trigonal H8 Hg2 Na1 Rb3 (No. 164) by r²SCAN → distance to the convex hull 25 meV per atom, cohesive energy (E_coh) 1.80 eV/atom, D_calc 4.33 g/cm^3, ΔEf with SOC -0.183 eV/atom
rhombohedral In4 S8 Sn1 (No. 160) by r²SCAN → distance to the convex hull 19 meV per atom, cohesive energy (E_coh) 3.49 eV/atom, D_calc 4.48 g/cm^3, ΔEf with SOC -0.682 eV/atom
triclinic Am3 Nb1 O7 (No. 2) by r²SCAN → distance to the convex hull 0.0 meV per atom, cohesive energy (E_coh) 6.24 eV/atom, D_calc 9.93 g/cm^3, ΔEf with SOC -3.260 eV/atom
orthorhombic Co1 Cu1 S4 Sn1 (No. 74) by r²SCAN → distance to the convex hull 3 meV per atom, cohesive energy (E_coh) 3.88 eV/atom, D_calc 4.92 g/cm^3, ΔEf with SOC -0.488 eV/atom
orthorhombic Al1 Cs1 Se3 Sr1 (No. 63) by r2SCAN+rVV10 → distance to the convex hull 77 meV per atom, cohesive energy (E_coh) 4.07 eV/atom, D_calc 4.02 g/cm^3
monoclinic B12 Ca1 H12 (No. 15) by r²SCAN → distance to the convex hull 0.0 meV per atom, cohesive energy (E_coh) 4.54 eV/atom, D_calc 1.31 g/cm^3
hexagonal Ba3 O3 S4 V2 (No. 173) by r²SCAN → distance to the convex hull 0.0 meV per atom, cohesive energy (E_coh) 5.40 eV/atom, D_calc 4.27 g/cm^3
monoclinic F6 K1 Np1 Rb2 (No. 14) by r²SCAN → distance to the convex hull 46 meV per atom, cohesive energy (E_coh) 4.60 eV/atom, D_calc 4.44 g/cm^3, ΔEf with SOC -3.370 eV/atom
Ac2NpO6 (Pnnm) by r2SCAN+U → distance to the convex hull 4 meV per atom, D_calc 7.22 g/cm^3
K3Tl3HgBr8 (R-3m) by r2SCAN+rVV10 → distance to the convex hull 49 meV per atom, cohesive energy (E_coh) 2.74 eV/atom, D_calc 4.70 g/cm^3, ΔEf with SOC -1.210 eV/atom
monoclinic Br16 Ge5 Pb3 (No. 8) by r2SCAN+rVV10 → distance to the convex hull 38 meV per atom, cohesive energy (E_coh) 2.93 eV/atom, D_calc 4.76 g/cm^3, ΔEf with SOC -0.673 eV/atom
monoclinic Br6 Pa1 Pd1 (No. 12) by r2SCAN+rVV10 → distance to the convex hull 27 meV per atom, cohesive energy (E_coh) 3.74 eV/atom, D_calc 5.47 g/cm^3, ΔEf with SOC -1.226 eV/atom
tetragonal Al1 Ga1 Se4 Zn1 (No. 82) by r²SCAN → distance to the convex hull 1 meV per atom, cohesive energy (E_coh) 3.45 eV/atom, D_calc 4.68 g/cm^3
RbNa2AsS4 (I-42m) by r2SCAN+rVV10 → distance to the convex hull 8 meV per atom, cohesive energy (E_coh) 3.28 eV/atom, D_calc 2.64 g/cm^3
orthorhombic Ag1 K1 Se3 Zr1 (No. 63) by r2SCAN+rVV10 → distance to the convex hull 39 meV per atom, cohesive energy (E_coh) 4.26 eV/atom, D_calc 5.27 g/cm^3
monoclinic Ca1 Cu1 O7 V2 (No. 13) by r²SCAN → distance to the convex hull 3 meV per atom, cohesive energy (E_coh) 5.65 eV/atom, D_calc 3.49 g/cm^3
cubic Ca1 F6 Mn1 (No. 225) by r2SCAN+U → distance to the convex hull 12 meV per atom, D_calc 2.62 g/cm^3; vs observed: Ca1 F6 Mn1 (LiSbF6 type, R-3): density 3.07 g/cm³ (powder, X-ray density)
rhombohedral Hf1 P2 Se6 (No. 146) by r2SCAN+rVV10 → distance to the convex hull 0.0 meV per atom, cohesive energy (E_coh) 3.92 eV/atom, D_calc 4.91 g/cm^3, ΔEf with SOC -0.584 eV/atom
PbAt2 (R-3m) by r2SCAN+rVV10 → distance to the convex hull 0.0 meV per atom, D_calc 7.76 g/cm^3, ΔEf with SOC -0.422 eV/atom
monoclinic O6 Pu1 Tl1 V1 (No. 5) by r²SCAN → distance to the convex hull 38 meV per atom, cohesive energy (E_coh) 5.36 eV/atom, D_calc 6.01 g/cm^3, ΔEf with SOC -2.371 eV/atom
rhombohedral Cr1 Na4 Sc3 Se8 (No. 166) by r²SCAN → distance to the convex hull 17 meV per atom, cohesive energy (E_coh) 4.15 eV/atom, D_calc 4.21 g/cm^3
monoclinic Mg1 Rb2 Se4 Th1 (No. 10) by r2SCAN+rVV10 → distance to the convex hull 37 meV per atom, cohesive energy (E_coh) 4.28 eV/atom, D_calc 5.10 g/cm^3, ΔEf with SOC -1.702 eV/atom
monoclinic Cl2 Fe1 (No. 12) by r2SCAN+U+rVV10 → distance to the convex hull 0.0 meV per atom, D_calc 3.25 g/cm^3; vs observed: Cl2 Fe1 (hexagonal, R-3m): density 3.16 g/cm³ (298 K)
RbKAs2O6 (C2/c) by r²SCAN → distance to the convex hull 6 meV per atom, cohesive energy (E_coh) 4.10 eV/atom, D_calc 3.65 g/cm^3
C4H6NO5Rh (P21/c) by r2SCAN+rVV10 → distance to the convex hull 272 meV per atom, cohesive energy (E_coh) 4.67 eV/atom, D_calc 2.44 g/cm^3
triclinic CuMoC2O4NH5 (No. 2) by r²SCAN → distance to the convex hull 150 meV per atom, cohesive energy (E_coh) 4.57 eV/atom, D_calc 2.90 g/cm^3
orthorhombic Ba4 Ir2 O10 Rh1 (No. 36) by r²SCAN → distance to the convex hull 0.0 meV per atom, cohesive energy (E_coh) 5.30 eV/atom, D_calc 7.85 g/cm^3, ΔEf with SOC -2.000 eV/atom
orthorhombic Na1 O1 Pa1 S2 (No. 63) by r²SCAN → distance to the convex hull 28 meV per atom, cohesive energy (E_coh) 5.54 eV/atom, D_calc 5.56 g/cm^3, ΔEf with SOC -2.313 eV/atom
orthorhombic Rb5 S4 Tl1 (No. 59) by r2SCAN+rVV10 → distance to the convex hull 51 meV per atom, cohesive energy (E_coh) 2.95 eV/atom, D_calc 3.32 g/cm^3, ΔEf with SOC -1.065 eV/atom
monoclinic Ba1 Ge1 Li2 S2 Se2 (No. 5) by r²SCAN → distance to the convex hull 5 meV per atom, cohesive energy (E_coh) 3.90 eV/atom, D_calc 3.82 g/cm^3
Lu2MgFeO6 (P-1) by r2SCAN+U → distance to the convex hull 109 meV per atom, D_calc 7.95 g/cm^3
tetragonal CH14CoN11O7 (No. 109) by r2SCAN+rVV10 → distance to the convex hull 305 meV per atom, cohesive energy (E_coh) 3.87 eV/atom, D_calc 2.04 g/cm^3